Simulation summary

Task: estimate the r²SCAN result for a calcium divacancy (Va(Ca)–Va(Ca)) in fluorite calcium fluoride (remark: the host may rearrange around v_Ca–v_Ca(-2); v_Ca–v_Ca(-3) may not be converged).
Answer: (2-/3-) triple acceptor level above the valence band 2.24 eV

Q: What does HSEsol give for Zr4CN in Cmmm?
A: The lowest Γ-point phonon frequency excluding acoustic modes (imaginary reported as negative) is 77.15 cm⁻¹.

Task: estimate the HSE result for the complex formed by W replacing In and C replacing O (W(In)–C(O)) in cubic indium oxide (remark: C_O–W_In(+7) has rearranged away from the named sites; the host may rearrange around C_O–W_In(+7); C_O–W_In(+7) may not be converged; the host may rearrange around C_O(+4); a level of C_O–W_In may be missing).
Answer: binding energy for C(O)•••• + W(In)••• -> (C(O)-W(In))••••••• (isolated defects minus complex) -3.86 eV

Task: estimate the HSE result for the complex formed by Sn replacing Hf and Ca replacing Hf (Sn(Hf)–Ca(Hf)) in monoclinic hafnium oxide in P2₁/c, no. 14 (remark: the host may rearrange around Ca_Hf–Sn_Hf(0)).
Answer: net magnetic moment of the defect with charge 0 0 μB

Q: What does HSE06+D3 give for CCl₃F₃Ge in C2/m, no. 12?
A: The mean distance between the germanium site and the 4 closest atoms is 2.083 Å.

Q: What does r²SCAN give for Y₄Ni₄Ga in C2/m, no. 12?
A: The lightness (L*) is 79, the a* is 0.00, the CIE b* is 2 and the C* value in CIELAB color space is 2.

Q: What does HSE give for Cs₄Pb₄I₃Cl₉ in Pm, no. 6?
A: The conduction-band effective mass is 0.86 m_0.

Task: estimate the r²SCAN result for HoTl in Pm3̄m, no. 221.
Answer: absolute Raman scattering efficiency of the strongest line 0 ×10⁻⁹ per cm per sr and total Raman scattering efficiency 0 ×10⁻⁹ per cm per sr

Task: estimate the r2SCAN+rVV10 with HSE06 band edges result for As replacing Te (As(Te)) in In₂TeSe₄ in I4/m, no. 87 (Δμ at the growth limit of lowest defect ΔHf).
Answer: ΔEf(q = +1) with the Fermi energy at the VBM 0.42 eV, ΔEf(q = 0) with the Fermi energy at the VBM 1.05 eV and ΔEf(q = -1) with the Fermi energy at the VBM 2.54 eV

Q: What does r²SCAN give for PbNb₃S₆ in P6₃/mcm, no. 193?
A: The electronic DOS at the Fermi energy is 0.30 per eV per atom.

Task: estimate the r²SCAN result for Y₅In₃ in Cmmm, no. 65.
Answer: ωp 2.01 eV, Fermi velocity vF (rms) 2.57 ×10⁵ m/s, ρ0 × λ 33.3 ×10⁻¹⁶ Ω m², smallest principal plasma frequency 1.39 eV, maximum plasma energy ħω_p 2.31 eV and resistivity–mean free path product along the best axis 24.7 ×10⁻¹⁶ Ω m²

Task: estimate the r²SCAN result for platinum pyrophosphate in P2₁/c, no. 14 (at 300 kelvin).
Answer: a-axis lattice thermal conductivity 6.8 W/mK, lattice contribution to the b-axis thermal conductivity 6.7 W/mK and LTC along the c-axis 9.8 W/mK

Q: What does SevenNet-l3i5 (machine-learned potential) give for Ca₄N₂ClI in R3̄m, no. 166 (ε_biax = -2.4% in the (112̄0) plane)?
A: The lowest Γ-point phonon frequency excluding acoustic modes (imaginary reported as negative) is 59.80 cm⁻¹.

Q: What does optB88-vdW give for AcTa₂O₆ in P4/mmm, no. 123?
A: The density is 8.75 g/cm^3, the decomposition energy (negative if stable) is 34 meV/atom and the DOS at EF is 0.35 per eV per atom.

Task: estimate the r²SCAN result for α-beryllium hydride.
Answer: energy separation between the two highest valence bands 0.02 eV

Q: What does r2SCAN+rVV10 give for BaMgBiSb in I4/mmm?
A: The bandwidth of hyperbolic dispersion is 1.33 eV and the interband ε2 averaged over 800–2500 nm is 3.2.